Computed values

According to r2SCAN, CaNi4GeP2 [P4/mmm] has a shear modulus of elasticity of 59.9 GPa, a Young's modulus of 157 GPa, a Poisson ratio of 0.31, a D<sub>calc</sub> of 6.18 g cm⁻³, a bulk modulus B of 139 GPa and an A<sub>U</sub> of 1.2.
At the r2SCAN+rVV10 level, BaAgTeCl [P4/nmm, No. 129] shows a shear modulus of elasticity of 14.1 GPa, a Young's modulus of 37.6 GPa, a Poisson ratio of 0.34, a D<sub>calc</sub> of 5.93 g cm⁻³, a bulk modulus B of 38.4 GPa and an A<sub>U</sub> of 0.51.
At the r2SCAN level, Hf<sub>4</sub>Mo<sub>2</sub>GaC<sub>5</sub> [P6<sub>3</sub>/mmc, No. 194] shows a shear modulus of elasticity of 167 GPa and a Young's modulus of 405 GPa.
At the r2SCAN level, CaSc2S4 [Fd-3m] shows a shear modulus of elasticity of 14.2 GPa, a Young's modulus of 39.9 GPa, a Poisson ratio of 0.40, a D<sub>calc</sub> of 2.57 g cm⁻³, a bulk modulus B of 68.6 GPa and an A<sub>U</sub> of 5.0.
According to r2SCAN, ScTaCo<sub>2</sub> [P4/mmm, No. 123] has a shear modulus of elasticity of 81.0 GPa, a Young's modulus of 206 GPa, a Poisson ratio of 0.27, a D<sub>calc</sub> of 9.47 g cm⁻³, a bulk modulus B of 148 GPa and an A<sub>U</sub> of 0.05.
At the r2SCAN+rVV10 level, Bi<sub>4</sub>O<sub>4</sub>Se<sub>3</sub> [Cm, No. 8] shows a shear modulus of elasticity of 24 GPa and a Young's modulus of 66 GPa.
According to r2SCAN, Co$_{3}$ErGa$_{2}$ [P6/mmm] has a shear modulus of elasticity of 62.3 GPa, a Young's modulus of 162 GPa, a Poisson ratio of 0.30, a D<sub>calc</sub> of 9.20 g cm⁻³, a bulk modulus B of 137 GPa and an A<sub>U</sub> of 0.05.
According to PBEsol, Sc<sub>17</sub>Zr<sub>18</sub>Re [P312, No. 149] has a shear modulus of elasticity of 24 GPa and a Young's modulus of 65 GPa.
According to r2SCAN, CaMg3Ga [P21/m] has a shear modulus of elasticity of 26.0 GPa, a Young's modulus of 63.6 GPa, a Poisson ratio of 0.22, a D<sub>calc</sub> of 2.46 g cm⁻³, a bulk modulus B of 37.8 GPa and an A<sub>U</sub> of 0.55.
At the r2SCAN level, LiTiO(AsO<sub>4</sub>) (lithium titanyl arsenate) [Pnma, No. 62] shows a shear modulus of elasticity of 54.1 GPa, a Young's modulus of 138 GPa, a Poisson ratio of 0.27, a D<sub>calc</sub> of 3.78 g cm⁻³, a bulk modulus B of 97.1 GPa and an A<sub>U</sub> of 0.50.
At the r2SCAN+rVV10 level, AgPS [Pnma, No. 62] shows a shear modulus of elasticity of 16 GPa and a Young's modulus of 45 GPa.
According to r2SCAN, Ba<sub>3</sub>Sb<sub>2</sub>O<sub>8</sub> [R-3m, No. 166] has a shear modulus of elasticity of 29.8 GPa, a Young's modulus of 78.6 GPa, a Poisson ratio of 0.32, a D<sub>calc</sub> of 5.70 g cm⁻³, a bulk modulus B of 69.6 GPa and an A<sub>U</sub> of 0.48.
At the r2SCAN level, Co$_{2}$Ge$_{2}$Nd [I4/mmm] shows a shear modulus of elasticity of 71.8 GPa, a Young's modulus of 178 GPa, a Poisson ratio of 0.24, a D<sub>calc</sub> of 8.13 g cm⁻³, a bulk modulus B of 114 GPa and an A<sub>U</sub> of 0.23.
At the r2SCAN level, NbSi<sub>23</sub>O<sub>48</sub> [P1, No. 1] shows a shear modulus of elasticity of 38 GPa and a Young's modulus of 85 GPa.
According to r2SCAN, CrRh<sub>5</sub>Ir<sub>2</sub> [I4/mmm, No. 139] has a shear modulus of elasticity of 171 GPa, a Young's modulus of 424 GPa, a Poisson ratio of 0.24, a D<sub>calc</sub> of 14.3 g cm⁻³, a bulk modulus B of 273 GPa and an A<sub>U</sub> of 0.28.
At the r2SCAN level, TiFeRu<sub>2</sub> [Fm-3m, No. 225] shows a shear modulus of elasticity of 101 GPa and a Young's modulus of 265 GPa.
At the r2SCAN level, NiPd7Pt4 [P-3m1] shows a shear modulus of elasticity of 62.8 GPa, a Young's modulus of 171 GPa, a Poisson ratio of 0.36, a D<sub>calc</sub> of 14.8 g cm⁻³, a bulk modulus B of 209 GPa and an A<sub>U</sub> of 1.0.
At the r2SCAN level, HfZr<sub>2</sub>Ag [P4/mmm, No. 123] shows a shear modulus of elasticity of 50.0 GPa, a Young's modulus of 129 GPa, a Poisson ratio of 0.30, a D<sub>calc</sub> of 9.10 g cm⁻³, a bulk modulus B of 106 GPa and an A<sub>U</sub> of 0.72.
At the r2SCAN level, K$_{2}$O$_{4}$RbTc [I-42m] shows a shear modulus of elasticity of 11.9 GPa, a Young's modulus of 31.9 GPa, a Poisson ratio of 0.35, a D<sub>calc</sub> of 3.52 g cm⁻³, a bulk modulus B of 30.4 GPa and an A<sub>U</sub> of 1.7.
At the r2SCAN level, Zr2Ir [I4/mcm] shows a shear modulus of elasticity of 35 GPa and a Young's modulus of 96 GPa.
According to r2SCAN+U, FeTi<sub>3</sub>Sn<sub>2</sub>(PO<sub>4</sub>)<sub>6</sub> [P1, No. 1] has a shear modulus of elasticity of 38.6 GPa, a Young's modulus of 92.3 GPa, a Poisson ratio of 0.20, a D<sub>calc</sub> of 3.54 g cm⁻³, a bulk modulus B of 48.7 GPa and an A<sub>U</sub> of 0.32.
At the r2SCAN level, Hf<sub>2</sub>VS<sub>4</sub> [C2/m, No. 12] shows a shear modulus of elasticity of 57.0 GPa, a Young's modulus of 140 GPa, a Poisson ratio of 0.23, a D<sub>calc</sub> of 6.82 g cm⁻³, a bulk modulus B of 86.7 GPa and an A<sub>U</sub> of 0.40.
At the r2SCAN level, Ta<sub>5</sub>Ge<sub>3</sub>B [P6<sub>3</sub>/mcm, No. 193] shows a shear modulus of elasticity of 123 GPa and a Young's modulus of 312 GPa.
At the r2SCAN+rVV10 level, In<sub>3</sub>Te<sub>4</sub>Br [Cc, No. 9] shows a shear modulus of elasticity of 11 GPa and a Young's modulus of 27 GPa.
At the r2SCAN level, MgAu<sub>2</sub>Sn [Cmcm, No. 63] shows a shear modulus of elasticity of 18.1 GPa, a Young's modulus of 50.8 GPa, a Poisson ratio of 0.40, a D<sub>calc</sub> of 11.3 g cm⁻³, a bulk modulus B of 86.2 GPa and an A<sub>U</sub> of 1.7.
At the r2SCAN+rVV10 level, Cs<sub>5</sub>P<sub>2</sub>I<sub>2</sub> [Cmce, No. 64] shows a shear modulus of elasticity of 6 GPa and a Young's modulus of 16 GPa.
At the r2SCAN level, Sc<sub>2</sub>Th<sub>2</sub>CN<sub>3</sub> [R-3m, No. 166] shows a shear modulus of elasticity of 95 GPa and a Young's modulus of 240 GPa.
At the r2SCAN+rVV10 level, Sn<sub>3</sub>As<sub>2</sub>Se<sub>6</sub> [P-3, No. 147] shows a shear modulus of elasticity of 11.1 GPa, a Young's modulus of 30.3 GPa, a Poisson ratio of 0.36, a D<sub>calc</sub> of 5.32 g cm⁻³, a bulk modulus B of 35.4 GPa and an A<sub>U</sub> of 3.7.
According to r2SCAN, Pt<sub>3</sub>AuSb<sub>8</sub> [R-3, No. 148] has a shear modulus of elasticity of 55.2 GPa, a Young's modulus of 141 GPa, a Poisson ratio of 0.28, a D<sub>calc</sub> of 10.3 g cm⁻³, a bulk modulus B of 106 GPa and an A<sub>U</sub> of 0.40.
According to r2SCAN+U, NiCo<sub>2</sub>SiO<sub>4</sub> [Cm, No. 8] has a shear modulus of elasticity of 33.4 GPa, a Young's modulus of 92.2 GPa, a Poisson ratio of 0.38, a D<sub>calc</sub> of 4.94 g cm⁻³, a bulk modulus B of 119 GPa and an A<sub>U</sub> of 3.8.
According to r2SCAN, BaMg<sub>2</sub>AgAu<sub>4</sub> [R-3m, No. 166] has a shear modulus of elasticity of 17.6 GPa, a Young's modulus of 48.1 GPa, a Poisson ratio of 0.37, a D<sub>calc</sub> of 9.99 g cm⁻³, a bulk modulus B of 60.0 GPa and an A<sub>U</sub> of 3.3.
According to r2SCAN+rVV10, LiCu4Mg10In5Te20 [I-4] has a shear modulus of elasticity of 16 GPa and a Young's modulus of 42 GPa.